Task: estimate the PBEsol result for titanium monosilicide (No. 65).
Answer: unit-cell volume 56.49 Å³, number of formula units Z 2 and volume per atom 14.12 Å³

Task: estimate the PBEsol result for BaAl2SiSn (P3m1).
Answer: unit cell volume 131.4 Å³ and number of atoms in the cell 5

Q: What does r2SCAN give for Al2ScCu3O6 (No. 193)?
A: The conventional cell volume is 259.2 Å³ and the number of formula units Z is 2.

Q: What does PBEsol give for HoPo (I4/mmm) (remark: doubtful)?
A: The cell volume V is 128.4 Å³ and the number of formula units Z is 2.

Q: What does PBE give for Au2TmLi (No. 225)?
A: The cell volume (16 atoms) is 313.8 Å³.

Q: What does PBEsol give for Ni6WTa (No. 187)?
A: The conventional cell volume is 93.80 Å³ and the number of formula units Z is 1.

Q: What does PBEsol give for Li2TiTeO6 (Fm-3m)?
A: The cell volume V (Z = 4) is 446.7 Å³.

Q: What does LDA give for ZrAg3NaSe4 (No. 215)?
A: The unit cell volume is 236.2 Å³, the number of formula units Z is 1 and the volume per atom is 26.24 Å³.

Task: estimate the vdW-DF3-opt2 result for Ru2MgB2 (No. 127).
Answer: volume of the conventional unit cell (10 atoms) 106.1 Å³

Task: estimate the r²SCAN+rVV10 result for C6H18F2N2Pd (No. 12).
Answer: cell volume V (Z = 2) 436.0 Å³

Task: estimate the PBE+D3 result for cubic sodium sulphide.
Answer: unit cell volume (12 atoms) 268.9 Å³ and volume per atom 22.41 Å³

Task: estimate the rev-vdW-DF2 result for YLaSbTe (No. 160).
Answer: cell volume (hexagonal axes, 12 atoms) 384.2 Å³